Calculated properties

Interstitial H in Ba5Ta4O15 in P-3m1 was studied in DD-RSH-CAM (remark: further charges may be stable), where its transition level above valence band (+1/-1) equals 5.05 eV and its transition level below conduction band (+1/-1) equals 0.59 eV.